Computed values

1. Fm-3m NaF(100) on Fm-3m SrF2(110): r2SCAN+rVV10 interface separation energy 0.462 J/m2, minimum distance across the interface d_min 2.45 Å, interface dipole barrier 0.0839 eV
2. Cs₃YBi₂S₆ [No. 12]: r2SCAN+rVV10 average Bader charge of Cs 0.79 e, average Bader charge of Y 2.04 e, average Bader charge of Bi 1.38 e, average Bader charge of S -1.19 e
3. Sr₃Ga₄O₉ [No. 2], holes: HSE06 with spin–orbit coupling (remark: The holes are so heavy that they may hop rather than move in bands, which the calculation assumes) maximum power factor divided by relaxation time at room temperature 2.7 ×10¹⁰ W/(m K² s)
4. LaGaAl₂ [No. 40]: DFT (r2SCAN) formation enthalpy -0.54 eV per atom
5. MgZn₃O₄ [No. 8], O-site vacancy (V_O), site 2a: 0.31 0 0.3: r2SCAN with HSE06 band edges (remark: further charges may be stable) (+2/0) defect level above the top of the valence band 1.72 eV, (+2/0) defect level below the bottom of the conduction band 1.35 eV
6. Hf₄O(110) surface [No. 43], film thickness 14.9 Å: HISS calculated band gap 0.00 eV
7. Pt₃Te₂ [No. 164]: DFT (r2SCAN) modulus of rigidity (G) 5 GPa, elastic modulus 14 GPa
8. Rb₂CdNp₃S₈ [No. 8]: r2SCAN+rVV10 shifted to the HSE06 gap refractive index extrapolated to infinite wavelength 2.17, high-frequency dielectric constant 4.71, real part of the complex refractive index at 589 nm 2.33, birefringence in the long-wavelength limit 0.257, birefringence value (Δn) at λ = 589 nm 0.380, energy at which direct absorption first reaches 1 per micrometre 2.41 eV
9. Yb₂Tl [No. 62]: DFT (r2SCAN) K0 36 GPa
10. Rb3BaMg2Cl9 [P-3m1]: r2SCAN+rVV10 number of electrons in occupied 4p states per Rb atom 6.0, occupied Rb 4p band center relative to the valence band maximum -8.76 eV, number of electrons in occupied 5p states per Ba atom 6.0, occupied Ba 5p band center relative to the valence band maximum -10.46 eV, number of electrons in occupied 3p states per Cl atom 5.8, occupied Cl 3p band center relative to the valence band maximum -1.17 eV
11. Cu₂ScInO₄ [No. 164], CB electrons: r2SCAN with spin–orbit coupling (remark: The undoped crystal's own electrons and holes change the coefficient by 10 μV/K or more up to 10¹⁸ per cm³ at 900 K, and the second set's often at heavier doping and lower temperature too. Those values hang on the gap, and on giving electrons and holes the same relaxation time. r2SCAN usually makes a gap too narrow. HSE06 gives these bands a gap of 2.10 eV) Seebeck coefficient at 600 K and a carrier concentration of 1e+18 cm⁻³ -511 μV K⁻¹, Seebeck coefficient at 600 K and a carrier concentration of 1e+19 cm⁻³ -315 μV K⁻¹, Seebeck coefficient at 600 K and a carrier concentration of 1e+20 cm⁻³ -138 μV K⁻¹
12. LaCrGe₃ [No. 194]: DFT (r2SCAN) intensity reflection coefficient at 450 nm 53 %, intensity reflection coefficient at 550 nm 56 %, intensity reflection coefficient at 633 nm 54 %, intensity reflection coefficient at 650 nm 54 %
13. Sc2AuZn3 [Pmm2]: DFT (r2SCAN) width of the photon-energy range with hyperbolic dispersion 0.00 eV, ⟨ε2^inter⟩ (800–2500 nm) 36
14. CdZnSe₂ [No. 115], (001)-plane biaxial strain: +1%: DFT (r2SCAN) out-of-plane strain normal to (001) -1.347 %
15. MgZrN₂ [No. 166]: DFT (r2SCAN) mass per unit volume 5.21 g/cc, energy relative to competing phases 12 meV/atom, E_coh 5.84 eV per atom
16. Zn₃HgSe₄ [No. 25]: hybrid DFT (HSE06) effective mass of electrons 0.11 m_e
17. FeCo₃Ge [No. 63]: r2SCAN with spin–orbit coupling magnetic hardness parameter √(K/(μ₀M_s²)) 0.33, upper limit of the energy product 320 kJ/m³, μ₀M_spin 1.53 T
18. LaZnSnH [No. 129]: DFT (r2SCAN) volume-normalised absorption cross-section of a small spherical particle in water over 400–700 nm 11 μm²/μm³, volume-normalised absorption cross-section of a small spherical particle in water over 700–1350 nm 4.3 μm²/μm³
19. Cs2NaPuBr6 [Fm-3m]: r2SCAN+U net magnetic moment μ 0.50 Bohr magnetons per atom
20. WMo [No. 65]: DFT (r2SCAN) density of states at the Fermi energy 0.46 per eV per atom
21. Hf₂ZnAs [No. 11]: DFT (r2SCAN) mean atomic volume 17.9 Å^3/atom
22. La₂AlSn [No. 38]: hybrid DFT (HSE06) calculated band gap 0.00 eV
23. Ac₂O₃ [No. 164], CB electrons: r2SCAN with spin–orbit coupling Seebeck coefficient at room temperature and a carrier concentration of 1e+18 cm⁻³ -354 μV K⁻¹, Seebeck coefficient at room temperature and a carrier concentration of 1e+19 cm⁻³ -172 μV K⁻¹, Seebeck coefficient at room temperature and a carrier concentration of 1e+20 cm⁻³ -97 μV K⁻¹, Seebeck coefficient at room temperature and a carrier concentration of 1e+21 cm⁻³ -84 μV K⁻¹
24. BaThBr₆ [No. 51]: r2SCAN+rVV10 valence band DOS mass 4.2 m_e, hole effective density of states (Nv) at room temperature 2.2e+20 cm^-3, splitting of the top two valence bands 0.00 eV